We ran r2SCAN+D3(BJ) on C6H7IO3 (P1) (remark: doubtful) and found that its hole effective mass m_h* harmonically averaged over directions is 5.814 m_0.
We ran r2SCAN on In5As2P2Sb (P1) and found that its hole effective mass m_h* harmonically averaged over directions is 0.077 m_0 and its enthalpy of mixing ΔH_mix from the I-4 end members In5As4Sb and In5P4Sb is 1.468 meV atom⁻¹.
When C2H4N2NiSe4 (P21/c) is calculated with LDA+U, the hole effective mass m_h* harmonically averaged over directions is 1.540 m_0.
We ran r2SCAN+D3(BJ) on C4H5NO3 (P212121, No. 19) (at 4 GPa) (remark: doubtful) and found that its hole effective mass m_h* harmonically averaged over directions is 6.570 m_0.